Free holes in LiGe2N3 (space group Cmc21, No. 36) was studied in r2SCAN+SOC, where its S (300 K, doping 1e+18 cm⁻³) equals 724 μV/K, its S (300 K, doping 1e+19 cm⁻³) equals 527 μV/K, its S (300 K, doping 1e+20 cm⁻³) equals 340 μV/K and its S (300 K, doping 1e+21 cm⁻³) equals 188 μV/K.
Electrons in SrGa2Te4 (space group Cccm) was studied in HSE06+SOC, where its S (300 K, doping 1e+18 cm⁻³) equals -309 μV/K, its S (300 K, doping 1e+19 cm⁻³) equals -132 μV/K and its S (300 K, doping 1e+20 cm⁻³) equals -34 μV/K.
Electrons in BiGa2S4 (space group P4/nnc) was studied in r2SCAN+SOC, where its S (300 K, doping 1e+18 cm⁻³) equals -668 μV/K, its S (300 K, doping 1e+19 cm⁻³) equals -469 μV/K, its S (300 K, doping 1e+20 cm⁻³) equals -269 μV/K and its S (300 K, doping 1e+21 cm⁻³) equals -62 μV/K.
Within HSE06+SOC, free holes in SrZrO3 (SZO) (space group Cmcm, No. 63) is found to have a S (300 K, doping 1e+18 cm⁻³) of 671 μV/K, a S (300 K, doping 1e+19 cm⁻³) of 473 μV/K, a S (300 K, doping 1e+20 cm⁻³) of 279 μV/K and a S (300 K, doping 1e+21 cm⁻³) of 119 μV/K.
Within r2SCAN+SOC, CB electrons in KMgPO4·H2O (space group Pmn21, No. 31) is found to have a S (300 K, doping 1e+18 cm⁻³) of -398 μV/K, a S (300 K, doping 1e+19 cm⁻³) of -208 μV/K and a S (300 K, doping 1e+20 cm⁻³) of -66 μV/K.
CB electrons in CaMg2F6 (space group C2/m, No. 12) was studied in HSE06+SOC, where its S (300 K, doping 1e+18 cm⁻³) equals -424 μV/K, its S (300 K, doping 1e+19 cm⁻³) equals -231 μV/K and its S (300 K, doping 1e+20 cm⁻³) equals -78 μV/K.
Within r2SCAN+SOC, CB electrons in PdSe6Br2 (space group P-1, No. 2) (remark: The undoped crystal's own electrons and holes change the coefficient by 10 μV/K or more up to 10¹⁹ per cm³ at 900 K, and the second set's often at heavier doping and lower temperature too. Those values hang on the gap, and on giving electrons and holes the same relaxation time. r2SCAN usually makes a gap too narrow. HSE06 gives these bands a gap of 1.60 eV) is found to have a S (300 K, doping 1e+18 cm⁻³) of -648 μV/K, a S (300 K, doping 1e+19 cm⁻³) of -450 μV/K, a S (300 K, doping 1e+20 cm⁻³) of -255 μV/K and a S (300 K, doping 1e+21 cm⁻³) of -87 μV/K.
Within HSE06+SOC, free holes in ZnGa2S4 (zinc thiogallate) (space group P-42m, No. 111) is found to have a S (300 K, doping 1e+18 cm⁻³) of 618 μV/K, a S (300 K, doping 1e+19 cm⁻³) of 421 μV/K, a S (300 K, doping 1e+20 cm⁻³) of 232 μV/K and a S (300 K, doping 1e+21 cm⁻³) of 94 μV/K.
CB electrons in Sn3F8 (tritin octafluoride) (space group P21/c, No. 14) was studied in HSE06+SOC, where its S (300 K, doping 1e+18 cm⁻³) equals -530 μV/K, its S (300 K, doping 1e+19 cm⁻³) equals -334 μV/K, its S (300 K, doping 1e+20 cm⁻³) equals -166 μV/K and its S (300 K, doping 1e+21 cm⁻³) equals -63 μV/K.
Within HSE06+SOC, free holes in CaHfO3 (calcium hafnate) (space group R-3, No. 148) is found to have a S (300 K, doping 1e+18 cm⁻³) of 789 μV/K, a S (300 K, doping 1e+19 cm⁻³) of 591 μV/K, a S (300 K, doping 1e+20 cm⁻³) of 393 μV/K and a S (300 K, doping 1e+21 cm⁻³) of 202 μV/K.
Electrons in SrLa2S2F4 (space group I4/mmm) was studied in HSE06+SOC, where its S (300 K, doping 1e+18 cm⁻³) equals -438 μV/K, its S (300 K, doping 1e+19 cm⁻³) equals -246 μV/K and its S (300 K, doping 1e+20 cm⁻³) equals -90 μV/K.
Free holes in Na2S (sodium sulphide) (space group Pnma, No. 62) was studied in r2SCAN+SOC, where its S (300 K, doping 1e+18 cm⁻³) equals 629 μV/K, its S (300 K, doping 1e+19 cm⁻³) equals 432 μV/K, its S (300 K, doping 1e+20 cm⁻³) equals 250 μV/K and its S (300 K, doping 1e+21 cm⁻³) equals 132 μV/K.
CB electrons in LaInO3 (lanthanum indate) (space group Imma, No. 74) was studied in r2SCAN+SOC, where its S (300 K, doping 1e+18 cm⁻³) equals -394 μV/K, its S (300 K, doping 1e+19 cm⁻³) equals -204 μV/K and its S (300 K, doping 1e+20 cm⁻³) equals -64 μV/K.
CB electrons in MgZnTe2 (space group P-4m2, No. 115) was studied in HSE06+SOC, where its S (300 K, doping 1e+18 cm⁻³) equals -260 μV/K, its S (300 K, doping 1e+19 cm⁻³) equals -99 μV/K and its S (300 K, doping 1e+20 cm⁻³) equals -55 μV/K.
Holes in Ga2O3 (space group Pbcn) was studied in r2SCAN+SOC, where its S (300 K, doping 1e+18 cm⁻³) equals 808 μV/K, its S (300 K, doping 1e+19 cm⁻³) equals 610 μV/K, its S (300 K, doping 1e+20 cm⁻³) equals 412 μV/K and its S (300 K, doping 1e+21 cm⁻³) equals 221 μV/K.
Within r2SCAN+SOC, free holes in half-Heusler titanium cobalt antimonide (remark: The undoped crystal's own electrons and holes change the coefficient by 10 μV/K or more up to 10¹⁸ per cm³ at 900 K, and the second set's often at heavier doping and lower temperature too. Those values hang on the gap, and on giving electrons and holes the same relaxation time. HSE06 gives these bands a gap of 1.40 eV) is found to have a S (300 K, doping 1e+18 cm⁻³) of 690 μV/K, a S (300 K, doping 1e+19 cm⁻³) of 492 μV/K, a S (300 K, doping 1e+20 cm⁻³) of 303 μV/K and a S (300 K, doping 1e+21 cm⁻³) of 157 μV/K.
CB electrons in BiCuZrS4 (space group Imma, No. 74) was studied in r2SCAN+SOC (remark: The undoped crystal's own electrons and holes change the coefficient by 10 μV/K or more up to 10¹⁸ per cm³ at 600 K and up to 10¹⁹ at 900 K, and the second set's often at heavier doping and lower temperature too. Those values hang on the gap, and on giving electrons and holes the same relaxation time. r2SCAN usually makes a gap too narrow. HSE06 gives these bands a gap of 0.87 eV), where its S (300 K, doping 1e+18 cm⁻³) equals -376 μV/K, its S (300 K, doping 1e+19 cm⁻³) equals -191 μV/K, its S (300 K, doping 1e+20 cm⁻³) equals -81 μV/K and its S (300 K, doping 1e+21 cm⁻³) equals -22 μV/K.
Free holes in Ba2Mg3F10 (space group C2/m, No. 12) was studied in r2SCAN+SOC (remark: The holes are so heavy that they may hop rather than move in bands, which the calculation assumes), where its S (300 K, doping 1e+18 cm⁻³) equals 742 μV/K, its S (300 K, doping 1e+19 cm⁻³) equals 543 μV/K, its S (300 K, doping 1e+20 cm⁻³) equals 345 μV/K and its S (300 K, doping 1e+21 cm⁻³) equals 151 μV/K.
Within r2SCAN+SOC, CB electrons in BaYAgSe2S (space group Cmcm, No. 63) is found to have a S (300 K, doping 1e+18 cm⁻³) of -441 μV/K, a S (300 K, doping 1e+19 cm⁻³) of -248 μV/K, a S (300 K, doping 1e+20 cm⁻³) of -91 μV/K and a S (300 K, doping 1e+21 cm⁻³) of -25 μV/K.
Within HSE06+SOC, CB electrons in CsCl-type ruthenium monosilicide is found to have a S (300 K, doping 1e+18 cm⁻³) of -9 μV/K, a S (300 K, doping 1e+19 cm⁻³) of -9 μV/K, a S (300 K, doping 1e+20 cm⁻³) of -9 μV/K and a S (300 K, doping 1e+21 cm⁻³) of -3 μV/K.
Free holes in Sc6TeO12 (space group R-3, No. 148) was studied in r2SCAN+SOC, where its S (300 K, doping 1e+18 cm⁻³) equals 769 μV/K, its S (300 K, doping 1e+19 cm⁻³) equals 571 μV/K, its S (300 K, doping 1e+20 cm⁻³) equals 375 μV/K and its S (300 K, doping 1e+21 cm⁻³) equals 187 μV/K.
Within HSE06+SOC, CB electrons in ReO3-type scandium fluoride is found to have a S (300 K, doping 1e+18 cm⁻³) of -740 μV/K, a S (300 K, doping 1e+19 cm⁻³) of -541 μV/K, a S (300 K, doping 1e+20 cm⁻³) of -344 μV/K and a S (300 K, doping 1e+21 cm⁻³) of -156 μV/K.
Within r2SCAN+SOC, CB electrons in NaSi (sodium silicide) (space group C2/c, No. 15) is found to have a S (300 K, doping 1e+18 cm⁻³) of -507 μV/K, a S (300 K, doping 1e+19 cm⁻³) of -318 μV/K, a S (300 K, doping 1e+20 cm⁻³) of -172 μV/K and a S (300 K, doping 1e+21 cm⁻³) of -65 μV/K.
Electrons in Sr3AlO4F (space group I4/mcm) was studied in r2SCAN+SOC, where its S (300 K, doping 1e+18 cm⁻³) equals -383 μV/K, its S (300 K, doping 1e+19 cm⁻³) equals -194 μV/K and its S (300 K, doping 1e+20 cm⁻³) equals -59 μV/K.
Within r2SCAN+SOC, free holes in Ca3Cu2Zn2P4 (space group P-3m1, No. 164) (remark: The undoped crystal's own electrons and holes change the coefficient by 10 μV/K or more up to 10¹⁸ per cm³ at 300 K, up to 10¹⁹ at 600 K and up to 10²⁰ at 900 K, and the second set's often at heavier doping and lower temperature too. Those values hang on the gap, and on giving electrons and holes the same relaxation time. r2SCAN usually makes a gap too narrow. HSE06 gives these bands a gap of 0.64 eV) is found to have a S (300 K, doping 1e+18 cm⁻³) of 279 μV/K, a S (300 K, doping 1e+19 cm⁻³) of 239 μV/K and a S (300 K, doping 1e+20 cm⁻³) of 76 μV/K.
Holes in GeS (space group P4/nmm) was studied in r2SCAN+SOC (remark: The undoped crystal's own electrons and holes change the coefficient by 10 μV/K or more up to 10¹⁸ per cm³ at 900 K, and the second set's often at heavier doping and lower temperature too. Those values hang on the gap, and on giving electrons and holes the same relaxation time. r2SCAN usually makes a gap too narrow. HSE06 gives these bands a gap of 1.13 eV), where its S (300 K, doping 1e+18 cm⁻³) equals 407 μV/K, its S (300 K, doping 1e+19 cm⁻³) equals 220 μV/K, its S (300 K, doping 1e+20 cm⁻³) equals 104 μV/K and its S (300 K, doping 1e+21 cm⁻³) equals 42 μV/K.
Free holes in InAsF6 (space group R-3, No. 148) was studied in HSE06+SOC (remark: The holes are so heavy that they may hop rather than move in bands, which the calculation assumes), where its S (300 K, doping 1e+18 cm⁻³) equals 793 μV/K, its S (300 K, doping 1e+19 cm⁻³) equals 594 μV/K, its S (300 K, doping 1e+20 cm⁻³) equals 396 μV/K and its S (300 K, doping 1e+21 cm⁻³) equals 198 μV/K.
Within r2SCAN+SOC, CB electrons in Na2BO2(OH) (space group Pnma, No. 62) is found to have a S (300 K, doping 1e+18 cm⁻³) of -410 μV/K, a S (300 K, doping 1e+19 cm⁻³) of -219 μV/K and a S (300 K, doping 1e+20 cm⁻³) of -71 μV/K.
Holes in ThRhSb (space group F-43m) was studied in r2SCAN+SOC (remark: The undoped crystal's own electrons and holes change the coefficient by 10 μV/K or more up to 10¹⁹ per cm³ at 900 K, and the second set's often at heavier doping and lower temperature too. Those values hang on the gap, and on giving electrons and holes the same relaxation time. HSE06 gives these bands a gap of 1.15 eV), where its S (300 K, doping 1e+18 cm⁻³) equals 557 μV/K, its S (300 K, doping 1e+19 cm⁻³) equals 364 μV/K, its S (300 K, doping 1e+20 cm⁻³) equals 194 μV/K and its S (300 K, doping 1e+21 cm⁻³) equals 84 μV/K.
Within r2SCAN+SOC, holes in Sr2Zn2As3 (space group C2/m) (remark: The undoped crystal's own electrons and holes change the coefficient by 10 μV/K or more up to 10¹⁹ per cm³ at 600 K and up to 10¹⁹ at 900 K, and the second set's often at heavier doping and lower temperature too. Those values hang on the gap, and on giving electrons and holes the same relaxation time. r2SCAN usually makes a gap too narrow. HSE06 gives these bands a gap of 0.65 eV) is found to have a S (300 K, doping 1e+18 cm⁻³) of 488 μV/K, a S (300 K, doping 1e+19 cm⁻³) of 292 μV/K, a S (300 K, doping 1e+20 cm⁻³) of 103 μV/K and a S (300 K, doping 1e+21 cm⁻³) of 3 μV/K.
Within r2SCAN+SOC, CB electrons in Sn2GeF8 (space group C2/m, No. 12) is found to have a S (300 K, doping 1e+18 cm⁻³) of -619 μV/K, a S (300 K, doping 1e+19 cm⁻³) of -423 μV/K, a S (300 K, doping 1e+20 cm⁻³) of -240 μV/K and a S (300 K, doping 1e+21 cm⁻³) of -91 μV/K.
Within r2SCAN+SOC, CB electrons in AgP15 (space group P-1, No. 2) (remark: The undoped crystal's own electrons and holes change the coefficient by 10 μV/K or more up to 10¹⁸ per cm³ at 900 K, and the second set's often at heavier doping and lower temperature too. Those values hang on the gap, and on giving electrons and holes the same relaxation time. r2SCAN usually makes a gap too narrow. HSE06 gives these bands a gap of 1.64 eV) is found to have a S (300 K, doping 1e+18 cm⁻³) of -512 μV/K, a S (300 K, doping 1e+19 cm⁻³) of -319 μV/K, a S (300 K, doping 1e+20 cm⁻³) of -160 μV/K and a S (300 K, doping 1e+21 cm⁻³) of -56 μV/K.